First-principles data

Within r2SCAN, Li3AsF6 (Fmm2) is found to have a total magnetic moment per formula unit of 0.00 μB. Within PBEsol, Cd2Mn5Te7 (R3m) (remark: not the ground state) is found to have a total magnetic moment per formula unit of 24.77 μB.